Computed values

With PET-MAD-S 1.6 (machine-learned potential), we obtain for SnGeSi₆ (space group Pm) an ω_max(Γ) of the simulation cell of 497.1 cm-1 and an E_mix (ref. SnSi₃ and GeSi₃, both P2/m) of 2.419 meV per atom. With r2SCAN+rVV10 with HSE06 band edges, we obtain for V_As in α-arsenic telluride (4i site at (0.12, 0, 0.44)) (remark: From another starting structure this defect rearranged the whole cell, so a lower form exists, its energies are upper limits, and its levels may be wrong) a charge-state transition level (+1/-3) referenced to the VBM of 0.40 eV and a charge-state transition level (+1/-3) under the CBM of 0.36 eV.